We ran r²SCAN+rVV10 with HSE06 band edges on a Li<sub>Mg</sub> center in CdMgTe<sub>2</sub> (space group R3m) (at the chemical potential limit most favorable to the defect) and found that its defect formation enthalpy with the Fermi energy at midgap is 0.20 eV.

We ran r2SCAN on La2RuCuZn (space group P21/m) and found that its plasma frequency is 2.74 eV, its RMS Fermi velocity is 3.09 ×10⁵ m/s, its bulk resistivity × electron mean free path is 22.2 ×10⁻¹⁶ Ω m², its min. plasma freq. is 1.90 eV, its maximum plasma frequency is 3.48 eV and its figure of merit ρλ along the optimal transport axis is 15.0 ×10⁻¹⁶ Ω m².

When N<sub>3</sub>NaZr<sub>2</sub> (space group P6<sub>3</sub>/mmc) is calculated with r2SCAN, the modulus of elasticity in shear is 79 GPa and the Young's modulus of elasticity is 200 GPa.

When Lu<sub>5</sub>SSe<sub>4</sub> (space group I4/mmm) (-2% equibiaxial strain in (001)) is calculated with r2SCAN, the atomic volume is 21.1 A^3/atom.

We ran r2SCAN on CaCu<sub>7</sub>O<sub>12</sub> (space group Im-3) and found that its compression modulus is 198 GPa.

We ran HSE06 on Ir<sub>2</sub>Sb<sub>4</sub>Sr<sub>3</sub> (space group C2/m) and found that its calculated band gap in the presence of spin-orbit coupling is 0.00 eV.

When EuNaO<sub>6</sub>Ti<sub>2</sub> (space group Pmn2<sub>1</sub>) is calculated with HSE06, the calculated electronic band gap is 2.94 eV.

We ran r2SCAN on Au<sub>4</sub>SnZn (space group P2/m) and found that its product of resistivity and electron mean free path along the least favourable axis is 12.5 ×10⁻¹⁶ Ω m².

We ran r²SCAN with HSE06's shift on amorphous In<sub>2</sub>O<sub>3</sub>–SiO<sub>2</sub> (53.8 mol% In<sub>2</sub>O<sub>3</sub>, 46.2 mol% SiO<sub>2</sub>) (remark: a learned potential made the glass) and found that its refractive index at 633 nm is 1.897.

When Mo<sub>4</sub>W<sub>5</sub> (space group C2/m) is calculated with r2SCAN, the mean imaginary dielectric constant ε₂ due to interband transitions at wavelengths of 800 to 2500 nm is 21.

When Cu<sub>2</sub>S<sub>4</sub>Ta (space group P-42m) is calculated with HSE06, the calculated electronic band gap is 0.00 eV.

When sodium hexahydroxogermanate (space group R-3) is calculated with HSE06, the calculated band gap of the monolayer is 5.87 eV.

When Ba<sub>8</sub>GeSn<sub>2</sub> (space group C2/m) is calculated with r2SCAN, the 5p-projected electron count per Ba site in the occupied bands is 6.0, the occupied Ba 5p band center relative to the Fermi level is -14.58 eV, the 5s-projected electron count per Sn site in the occupied bands is 1.7, the occupied Sn 5s band center relative to the Fermi level is -6.69 eV, the 5p-projected electron count per Sn site in the occupied bands is 4.3 and the occupied Sn 5p band center relative to the Fermi level is -1.34 eV.

We ran r2SCAN on the (1 0 0) face of CuInY<sub>4</sub> (space group P2<sub>1</sub>/m) (10.4 Å thick film) and found that its average distance from each atom to its closest neighbor is 2.933 angstrom, its film thickness (nucleus to nucleus) is 8.909 angstrom and its shortest interatomic distance is 2.809 angstrom.

When barium nitride hydride (space group R-3m) is calculated with r²SCAN shifted to the HSE06 gap, the zero-frequency electronic refractive index is 2.37, the high-frequency dielectric constant is 5.62, the refractive index at 589 nm is 2.69, the Δn (long-wavelength limit) is 0.008, the birefringence at a wavelength of 589 nm is 0.003 and the E<sub>onset</sub> (direct absorption, α = 1/μm) is 2.26 eV.

When Zn2CoAsO6 (space group C2/c) is calculated with r²SCAN+U, the minimum As–O interatomic distance is 1.77 angstrom, the minimum Co–O interatomic distance is 1.88 angstrom and the minimum Zn–O interatomic distance is 1.91 angstrom.